Computed values

compound  space group  method  remark  result
Co<sub>4</sub>PtAl<sub>3</sub>  No. 99  AM05  another spin order may be lower  net magnetic moment per formula unit 4.81 μB
Hf4Ta3N8  R-3m  r²SCAN  -  total spin moment 0.00 μB/formula unit
MgMoF<sub>8</sub>  No. 147  r2SCAN+rVV10  -  net moment 0.00 μB per formula unit
MnFe4  I4/mmm  DFT-LDA  another spin order may be lower  total spin moment per formula unit 8.90 μB
NaFeS2  I-42d  r²SCAN  -  total magnetic moment per formula unit 0.00 μB
GdAgGe  P-62m  r2SCAN+rVV10  the magnetic order is undecided  total spin moment 2.36 μB per formula unit
LiFeI4  I-4  r²SCAN  not the ground state  total magnetic moment 5.00 μB per formula unit
CaB<sub>6</sub>  No. 221  GGA-PBEsol  -  total spin moment per formula unit 0.00 μB
Ti<sub>2</sub>Ru  No. 164  DFT-LDA  another spin order may be lower  net moment 0.68 μB/formula unit
CsHg<sub>2</sub>  No. 140  r²SCAN  -  magnetic moment 0.00 μB per formula unit
NbCoOs  No. 74  r²SCAN  -  total spin moment 1.70 μB/formula unit
orthorhombic CeFe₅P₃  Cmcm  GGA-PBE  -  total spin moment 0.00 μB/formula unit